Simulation summary

HSE predicts that a Si-site vacancy in CaGeSiO5 [C2/c] (remark: further charges may be stable) has a (-2/-3) level relative to the valence band maximum of 3.33 eV, a (-2/-3) level's depth below the conduction band minimum of 2.39 eV, a (-3/-4) level relative to the valence band maximum of 3.35 eV and a (-3/-4) level's depth below the conduction band minimum of 2.37 eV. r²SCAN with HSE06 band edges predicts that Si on the Li site in Li5La5Si4N12 [P-4b2] (Wyckoff 2c, x = 0, y = 0.5, z = 0) (remark: further charges may be stable) has a (+3/+1) level relative to the valence band maximum of 2.92 eV and a (+3/+1) level's depth below the conduction band minimum of 0.62 eV. DD-RSH-CAM gives the La self-interstitial in La4Al2O9 [P21/c] a (0/-1) level relative to the valence band maximum of 6.58 eV and a (0/-1) level's depth below the conduction band minimum of 0.63 eV. DD-RSH-CAM predicts that the Hf self-interstitial in Ba3Hf2O7 [I4/mmm] has a (+4/+2) level relative to the valence band maximum of 5.26 eV and a (+4/+2) level's depth below the conduction band minimum of 1.15 eV. r²SCAN with HSE06 band edges gives a Cl-on-O substitution in Na2HgO2 [I4/mmm] a (+1/0) level relative to the valence band maximum of 1.89 eV, a (+1/0) level's depth below the conduction band minimum of 1.07 eV, a (0/-1) level relative to the valence band maximum of 2.41 eV and a (0/-1) level's depth below the conduction band minimum of 0.54 eV. HSE gives Al on Mg's site in BaMgBiF [P4/nmm] a (+1/0) level relative to the valence band maximum of 1.48 eV and a (+1/0) level's depth below the conduction band minimum of 0.02 eV. r²SCAN+rVV10 with HSE06 band edges predicts that the P self-interstitial in Sr2ZnP2 [Ibam] has a (+1/-1) level relative to the valence band maximum of 0.67 eV and a (+1/-1) level's depth below the conduction band minimum of 0.73 eV. HSE predicts that a Li-on-Be substitution in Cd2BeO3 [Cmc21] has a (+1/-1) level relative to the valence band maximum of 0.66 eV and a (+1/-1) level's depth below the conduction band minimum of 1.49 eV. r²SCAN+rVV10 with HSE06 band edges gives an As-on-S substitution in BaS2 (barium disulfide) [C2/c] a (+1/0) level relative to the valence band maximum of 0.58 eV, a (+1/0) level's depth below the conduction band minimum of 2.12 eV, a (0/-1) level relative to the valence band maximum of 1.52 eV and a (0/-1) level's depth below the conduction band minimum of 1.19 eV. HSE gives the Re-vacancy pair (Re_{W}–V_{W}) in 2H-tungsten(IV) selenide [P63/mmc] a (0/-1) level relative to the valence band maximum of 0.49 eV, a (0/-1) level's depth below the conduction band minimum of 0.95 eV, a (-1/-2) level relative to the valence band maximum of 0.99 eV and a (-1/-2) level's depth below the conduction band minimum of 0.46 eV. HSE gives Ca on Ga's site next to Ca on Ga's site in wurtzite GaN [P63mc] (remark: the host may rearrange around Ca_Ga–Ca_Ga(+1)) a (+1/-1) level relative to the valence band maximum of 0.52 eV and a (+1/-1) level's depth below the conduction band minimum of 2.68 eV. DD-RSH-CAM predicts that a Cl-site vacancy in Na3DyCl6 [P21/c] (4e (0.25, 0.69, 0.42)) (remark: 4f levels left out) has a (+1/0) level relative to the valence band maximum of 6.76 eV, a (+1/0) level's depth below the conduction band minimum of 2.12 eV, a (0/-1) level relative to the valence band maximum of 7.14 eV and a (0/-1) level's depth below the conduction band minimum of 1.74 eV. DD-RSH-CAM gives a F-on-S substitution in anorpiment (arsenious sulfide) (Wyckoff 2i, at 0.31 0.78 0.62 in direct coordinates) a (+1/0) level relative to the valence band maximum of 1.13 eV, a (+1/0) level's depth below the conduction band minimum of 1.90 eV, a (0/-1) level relative to the valence band maximum of 1.81 eV and a (0/-1) level's depth below the conduction band minimum of 1.23 eV. HSE gives an interstitial Ni atom in non-crystalline yttrium-oxygen (40 at.% Y and 60 at.% O) (averaged over sites) (remark: this method failed its lab check; a learned potential made the glass) a (+3/+2) level relative to the valence band maximum of 0.75 eV, a (+3/+2) level's depth below the conduction band minimum of 4.43 eV, a (+2/+1) level relative to the valence band maximum of 2.60 eV, a (+2/+1) level's depth below the conduction band minimum of 2.58 eV, a (+1/0) level relative to the valence band maximum of 3.71 eV and a (+1/0) level's depth below the conduction band minimum of 1.47 eV. r²SCAN with HSE06 band edges predicts that a Tm-on-Ti substitution in Ti3O3N2 [Cmcm] (Wyckoff 4c, x = 0, y = 0.2, z = 0.25) (remark: 4f levels left out) has a (0/-1) level relative to the valence band maximum of 0.01 eV and a (0/-1) level's depth below the conduction band minimum of 2.72 eV. r²SCAN predicts that the Ca-S pair (Ca_{Al}–S_{N}) in AlN (aluminium nitride) (remark: at or just beyond a band edge in HSE06) has a (0/-1) level relative to the valence band maximum of 4.98 eV. HSE gives a Br-on-Se substitution in YCuSe2 [P2/m] (2m site at (0.25, 0, 0.67)) (remark: further charges may be stable) a (+1/0) level relative to the valence band maximum of 1.58 eV and a (+1/0) level's depth below the conduction band minimum of 0.02 eV. HSE predicts that F on O's site in HfV2O7 [Pa-3] (site 24d at 0.06 0.7 0.41) (remark: further charges may be stable) has a (+1/0) level relative to the valence band maximum of 2.86 eV and a (+1/0) level's depth below the conduction band minimum of 1.29 eV. r²SCAN+rVV10 with HSE06 band edges predicts that a Sn-on-In substitution in In3AlSb4 [I-42m] (Wyckoff 4d, x = 0, y = 0.5, z = 0.25) has a (+1/0) level relative to the valence band maximum of 0.83 eV and a (+1/0) level's depth below the conduction band minimum of 0.00 eV. r²SCAN+rVV10 with HSE06 band edges predicts that a Th-site vacancy in Rb2SrThS4 [P2/m] (remark: further charges may be stable) has a (+2/+1) level relative to the valence band maximum of 0.70 eV, a (+2/+1) level's depth below the conduction band minimum of 2.51 eV, a (+1/0) level relative to the valence band maximum of 1.01 eV, a (+1/0) level's depth below the conduction band minimum of 2.19 eV, a (-3/-4) level relative to the valence band maximum of 2.53 eV and a (-3/-4) level's depth below the conduction band minimum of 0.67 eV. r²SCAN+rVV10 with HSE06 band edges predicts that an interstitial H atom in CaZn2Sb2 [P-3m1] (remark: further charges may be stable) has a (+1/-1) level relative to the valence band maximum of 0.03 eV and a (+1/-1) level's depth below the conduction band minimum of 0.48 eV. r²SCAN predicts that the F-Sr pair (F_{O}–Sr_{Hf}) in HfZrO4 (hafnium zirconate) [Pc] (alloy with ordered site occupancy) (remark: the host may rearrange around F_O–Sr_Hf(+1)) has a (+1/-1) level relative to the valence band maximum of 0.22 eV. HSE gives the C-Li pair (C_{O}–Li_{i}) in monoclinic gallium sesquioxide (remark: C_O–Li_i(+5) may not be converged; the host may rearrange around C_O–Li_i(+4); the host may rearrange around C_O–Li_i(+5)) a (+5/+4) level relative to the valence band maximum of 1.76 eV and a (+5/+4) level's depth below the conduction band minimum of 2.42 eV. HSE gives the N self-interstitial in BaSi7N10 [Pc] a (+2/+1) level relative to the valence band maximum of 0.58 eV, a (+2/+1) level's depth below the conduction band minimum of 4.70 eV, a (+1/0) level relative to the valence band maximum of 1.57 eV, a (+1/0) level's depth below the conduction band minimum of 3.70 eV, a (0/-1) level relative to the valence band maximum of 2.97 eV and a (0/-1) level's depth below the conduction band minimum of 2.30 eV.